Calculated properties

compound	space group	method	remark	result	measured
Al2CoTi	P4/mmm	r2SCAN meta-GGA	-	crystal density 4.707 g cm⁻³; average nearest-neighbor distance ⟨d_NN⟩ 2.704 Å; lattice parameter along the a axis 3.824 Å; c-axis lattice parameter 3.878 Å; average distance from the Co site to its 12 nearest neighbors 2.717 Å	-
CuO	P4/nmm	r2SCAN+D3(BJ)	-	crystal density 5.817 g cm⁻³; average nearest-neighbor distance ⟨d_NN⟩ 1.928 Å; mean separation ⟨d⟩ between copper and its 4 closest neighbors 1.928 Å	CuO (C2/c): density = 6.4 g/cm³ (293 to 298 K)
Mn3Al5	P4/mmm	r2SCAN meta-GGA	-	crystal density 4.37 g cm⁻³; signed distance to the hull of all other phases (positive above) 47 meV/atom; cohesion energy 3.69 eV atom⁻¹; density of states at the Fermi energy 0.32 per eV per atom	-
Zr3Tl4Se8	R-3m	r2SCAN+rVV10	-	crystal density 7.09 g cm⁻³; signed distance to the hull of all other phases (positive above) 68 meV/atom; cohesion energy 4.35 eV atom⁻¹	-
melt-quenched amorphous Si0.7La0.21B0.09O0.906N0.629	-	r2SCAN+rVV10	a learned potential made the glass	mass per unit volume 3.682 g cm⁻³; elastic modulus (E) 107.711 GPa; average cation coordination number 4.515; average bond distance 1.952 Å; formation energy per atom -2.287 eV atom⁻¹	-
TaSnNiO6	P4_2nm	r2SCAN+U	-	crystal density 7.49 g cm⁻³	-
Be6Mn3Nb4	R-3m	r2SCAN meta-GGA	-	crystal density 6.07 g cm⁻³; cohesion energy 4.59 eV atom⁻¹; density of states at the Fermi energy 0.532 per eV per atom	-
Ba16GeO17	P1	r2SCAN+rVV10	-	crystal density 5.97 g cm⁻³; signed distance to the hull of all other phases (positive above) 54 meV/atom; cohesion energy 5.33 eV atom⁻¹	-
WO5P	Pna2_1	r2SCAN+U	-	crystal density 4.99 g cm⁻³; signed distance to the hull of all other phases (positive above) 6 meV/atom	-
RhSr3O5	Pnnm	r2SCAN meta-GGA	-	crystal density 5.68 g cm⁻³; signed distance to the hull of all other phases (positive above) 15 meV/atom; cohesion energy 5.16 eV atom⁻¹; density of states at the Fermi energy 0.24 per eV per atom	-
melt-quenched amorphous 34.2In2O3–38.9GeO2–26.8WO3 (mol%)	-	r2SCAN+rVV10	a learned potential made the glass	volumetric mass density 6.24 g cm⁻³	-
AlNb4Sb2	I4/mcm	r2SCAN meta-GGA	-	crystal density 7.75 g cm⁻³; signed distance to the hull of all other phases (positive above) -15 meV/atom; cohesion energy 5.32 eV atom⁻¹; density of states at the Fermi energy 0.29 per eV per atom	-
CuMo4Nb3	I4/mmm	r2SCAN meta-GGA	-	crystal density 9.367 g cm⁻³; average nearest-neighbor distance ⟨d_NN⟩ 2.754 Å; lattice parameter along the a axis 4.502 Å; c-axis lattice parameter 12.70 Å; average distance from the Mo site to its 14 nearest neighbors 2.937 Å	-
Sc3O2S2	P-6m2	r2SCAN meta-GGA	-	crystal density 3.71 g cm⁻³; signed distance to the hull of all other phases (positive above) 26 meV/atom; cohesion energy 6.34 eV atom⁻¹; density of states at the Fermi energy 0.24 per eV per atom	-
ScSbS3	Pnma	r2SCAN+rVV10	-	crystal density 3.80 g cm⁻³; cohesion energy 4.51 eV atom⁻¹	-
AlBe2Ge2N5	P-3m1	r2SCAN meta-GGA	-	crystal density 4.69 g cm⁻³; signed distance to the hull of all other phases (positive above) 252 meV/atom; cohesion energy 4.97 eV atom⁻¹	-
a-Co51Cr34B15	-	r2SCAN meta-GGA	a learned potential made the glass	mass per unit volume 7.654 g cm⁻³; average coordination number 12.285; average bond distance 2.485 Å; formation energy per atom 0.185 eV atom⁻¹	-
melt-quenched amorphous Sb50Ga12Te38	-	r2SCAN+rVV10	a learned potential made the glass	volumetric mass density 5.88 g cm⁻³	-
FeHf6Te2	P-62m	r2SCAN meta-GGA	-	crystal density 12.51 g cm⁻³; signed distance to the hull of all other phases (positive above) 28 meV/atom; cohesion energy 5.67 eV atom⁻¹; density of states at the Fermi energy 0.50 per eV per atom	-
AlB2-type Ga2Ba	P6/mmm	r2SCAN+rVV10	-	crystal density 5.40 g cm⁻³; signed distance to the hull of all other phases (positive above) -44 meV/atom; cohesion energy 3.34 eV atom⁻¹; density of states at the Fermi energy 0.63 per eV per atom	-
Al3CuTeS4	P1	r2SCAN meta-GGA	-	crystal density 3.36 g cm⁻³; signed distance to the hull of all other phases (positive above) 54 meV/atom; cohesion energy 4.15 eV atom⁻¹	-
Cr2ScN2	R-3m	r2SCAN meta-GGA	-	crystal density 5.29 g cm⁻³; signed distance to the hull of all other phases (positive above) 115 meV/atom; cohesion energy 5.23 eV atom⁻¹; density of states at the Fermi energy 0.02 per eV per atom	-
CaHf2F11	Ibam	r2SCAN meta-GGA	-	crystal density 4.82 g cm⁻³	-
Zr5As2Te4	R-3m	r2SCAN meta-GGA	-	crystal density 6.75 g cm⁻³; signed distance to the hull of all other phases (positive above) 22 meV/atom; cohesion energy 5.08 eV atom⁻¹; density of states at the Fermi energy 0.28 per eV per atom	-